DFT results

ordered In0.5Ga0.5N (#122) by r2SCAN meta-GGA => sum of the 0 K compliance matrix elements S11 and S12 5.25 1/TPa, S13 at 0 K -3.31 1/TPa, S33 at 0 K 8.90 1/TPa
Cr2(CN2)3 (#167) by r2SCAN meta-GGA => sum of the 0 K compliance matrix elements S11 and S12 6.47 1/TPa, S13 at 0 K -1.05 1/TPa, S33 at 0 K 2.56 1/TPa
Sr6GaN5 (#193) by r2SCAN meta-GGA => sum of the 0 K compliance matrix elements S11 and S12 6.31 1/TPa, S13 at 0 K -1.34 1/TPa, S33 at 0 K 8.12 1/TPa